First-principles data

## Sr3Pt2Ge4 (space group C2/m, monoclinic)
r2SCAN results
conventional cell volume: 428.0 Å³
number of formula units Z: 2
volume per atom: 23.78 Å³

## KLaHgBr6 (space group P-31c, trigonal)
r²SCAN+rVV10 results
unit cell volume (18 atoms): 651.6 Å³

## BaCaBiSbO6 (space group R3)
HSE06 results
volume of the unit cell (hexagonal axes, Z = 3): 447.3 Å³
volume per atom: 14.91 Å³

## Rb4U3O8(AsO4)2 (space group P21/m, monoclinic)
r²SCAN+rVV10 results
unit cell volume: 846.0 Å³
number of atoms in the cell: 50
volume per atom: 16.92 Å³

## bismuthinite (bismuth sulfide) (space group Pnma, orthorhombic)
r²SCAN+rVV10 results
unit-cell volume (Z = 4): 536.4 Å³
volume per atom: 26.82 Å³

## TiSn3S4Se4 (space group R3m, rhombohedral)
PET-OMat-S (machine-learned potential) results
unit-cell volume (hexagonal axes, Z = 3): 905.3 Å³

## In2PSb (space group C2, monoclinic)
PBEsol results
cell volume V: 711.7 Å³
number of formula units Z: 6

## MgCd3O4 (space group Pm, monoclinic)
r2SCAN results
conventional cell volume: 243.2 Å³
number of formula units Z: 2